Computed values

Crystal & Symmetry & Functional & Remark & Result \\
\hline
Sr$_2$RuGeO$_6$ & I4/m & PBE & another spin order may be lower & total spin moment 2.00 μB per formula unit \\
Ti$_3$C$_2$N & Immm & r2SCAN & - & net magnetic moment 0.00 μB/formula unit \\
SbBO$_3$ & C2 & PBE & - & magnetic moment per formula unit 0.00 μB \\
Ho$_3$W$_2$B$_{10}$ & P2/m & PBE & 4f moments left out & magnetic moment 0.00 μB per formula unit \\
TiV2Ni4Pd3 & Cm & r2SCAN & - & total spin moment 0.00 μB/formula unit \\
Tl$_2$Ag$_3$ScSe$_4$ & P4$_2$/nnm & r2SCAN+rVV10 & - & total magnetic moment 0.00 μB/formula unit \\
TiFeCo4 & F-43m & PBEsol & doubtful & total magnetic moment 7.29 μB per formula unit \\
RbEuPO4 & Pnma & r2SCAN & - & magnetic moment 7.0 μB per formula unit \\
Zn$_3$CrN$_4$ & Pmn2$_1$ & r2SCAN & - & net magnetic moment 0.00 μB/formula unit \\
SrHgO$_2$ & R-3m & HSE06 & - & net magnetic moment 0.00 μB/formula unit \\
Nd$_3$TaO$_7$ & Cmcm & r2SCAN & 4f moments left out & net moment 0.00 μB/formula unit \\
TiNbC$_2$ & P6$_3$/mmc & r2SCAN & - & magnetic moment per formula unit 0.00 μB \\
Rb$_2$TlScF$_6$ & F-43m & HSE06 & - & magnetic moment 0.00 μB per formula unit \\
Hf(TeO$_3$)$_2$ & P-3 & PBE & - & total magnetic moment 0.00 μB/formula unit \\
Ba$_2$SrTeO$_6$ & Fm-3m & r2SCAN & - & total spin moment per formula unit 0.00 μB \\
Fe$_4$Co$_4$PtNi & Amm2 & LDA & another spin order may be lower & net moment 16.48 μB/formula unit \\
RuFeCTe & Pmn2$_1$ & HSE06 & - & total magnetic moment per formula unit 0.00 μB \\
tetragonal Mg3FeInN4 & #111 & r2SCAN & - & total spin moment per formula unit 0.00 μB \\
filled skutterudite CeRu4P12 & - & r2SCAN & in its own antiferromagnetic order & total magnetic moment per formula unit 0.00 μB \\
Hg$_3$BeS$_4$ & P6$_3$mc & r2SCAN+rVV10 & - & total spin moment per formula unit 0.00 μB \\
Mg7TiH16 & Fm-3m & r2SCAN & - & total spin moment 0.00 μB per formula unit \\
Y$_2$AgS & Cmcm & r2SCAN & - & magnetic moment 0.00 μB/formula unit \\
CaSbS$_2$I & C2/m & rev-vdW-DF2 & - & total magnetic moment 0.00 μB/formula unit \\
cubic SrVO$_3$ & Pm-3m & RPBE & - & magnetic moment 0.38 μB/formula unit \\